crystal	space group	system	measured	theory	result
Cu4Co8Sn3Si	R-3m	at p = 2 GPa	-	PBEsol	lattice constant a 4.062 Å; unit-cell edge length c 39.97 Å; density ρ 9.679 g/cm³; avg. NN distance r_NN 2.416 Å; minimum first-shell coordination distance d_min of Sn 2.499 Å; largest Sn–ligand distance in the first coordination shell 2.887 Å
Hg4Zn2S3Te3	P3m1	at p = 3 GPa	-	r2SCAN	lattice constant a 4.236 Å; unit-cell edge length c 20.79 Å; density ρ 7.259 g/cm³; avg. NN distance r_NN 2.481 Å; minimum first-shell coordination distance d_min of S 2.285 Å; largest S–ligand distance in the first coordination shell 2.580 Å
Mo4Cr3	Cmmm	Pb(Mo) defect (14-fold site), 1 out of 16	-	r2SCAN	lattice constant a 4.813 Å; b-axis length 8.291 Å; unit-cell edge length c 4.983 Å; average distance from the impurity site to the 14 nearest atoms 2.856 Å; relative variation of the volume per atom 1.553 %
Fr2WOCl5	I4mm	+3% (001) biaxial strain	-	r2SCAN	lattice constant a 7.466 Å; unit-cell edge length c 10.49 Å; density ρ 4.678 g/cm³; avg. NN distance r_NN 2.557 Å; ε_⊥ (normal to the (001) plane) -2.713 %
BeCd5Te6	P3m1	+1.2% (11-20) biaxial strain	-	r2SCAN	lattice constant a 4.547 Å; unit-cell edge length c 22.79 Å; density ρ 5.508 g/cm³; avg. NN distance r_NN 2.750 Å; minimum first-shell coordination distance d_min of Cd 2.822 Å; largest Cd–ligand distance in the first coordination shell 2.852 Å
MgCdZn6O8	P3m1	-	-	r2SCAN	lattice constant a 6.574 Å; unit-cell edge length c 5.260 Å
Nb (niobium)	Im-3m	-	a = 3.301 Å (cubic)	vdW-DF2	lattice constant a 3.379 Å
rock-salt barium oxide	-	-	a = 5.53 Å (rock salt)	vdW-DF-cx	lattice constant a 5.499 Å
SrNi2P2	I4/mmm	-	-	r2SCAN	lattice constant a 3.886 Å; unit-cell edge length c 11.13 Å; density ρ 5.275 g/cm³; avg. NN distance r_NN 2.429 Å; minimum first-shell coordination distance d_min of P 2.230 Å; largest P–ligand distance in the first coordination shell 2.230 Å
Al3B3P4As2	P3m1	-	-	r2SCAN	lattice constant a 3.583 Å; unit-cell edge length c 18.03 Å; density ρ 3.208 g/cm³; avg. NN distance r_NN 2.124 Å
Eu2H3Cl	P-3m1	-	-	PBEsol	lattice constant a 3.939 Å; unit-cell edge length c 6.554 Å; density ρ 6.456 g/cm³; avg. NN distance r_NN 2.445 Å
Sr2Pt4NiGe3	P-4m2	Ga substituting for Pt (site 2 of 3), 6.25% Ga	-	r2SCAN	lattice constant a 4.334 Å; unit-cell edge length c 10.21 Å; average distance from the impurity site to the 4 nearest atoms 2.570 Å; relative variation of the volume per atom 0.160 %